DFT results

Formula; Symmetry; Theory; Result
CoTi3V2(PO4)6; P1, #1; r2SCAN+U; "cell volume V 438.8 Å³; number of atoms in the cell 36"
Li2PbGeS3Se; Cm; HSE06; unit cell volume (Z = 2) 348.1 Å³